Calculated properties

| Crystal | Symmetry | Method | Remark | Result |
|---|---|---|---|---|
| Cu3SiTe4 | I-42m | DFT-r2SCAN | - | unit cell volume 410.2 Å³; number of atoms in the cell 16 |
| BaCaLa2Au | P4/mmm | DFT-PBEsol | - | unit cell volume (5 atoms) 201.0 Å³; volume per atom 40.19 Å³ |
| LiIrAs2O6 | R3 | TM | doubtful: it relaxed to a cell whose proportions differ from the given one's by over 8% | unit cell volume (hexagonal axes) 336.9 Å³; number of atoms in the cell 30 |
| beta-silicon nitride | P63/m | DFT-r2SCAN | - | unit cell volume 145.6 Å³; number of atoms in the cell 14 |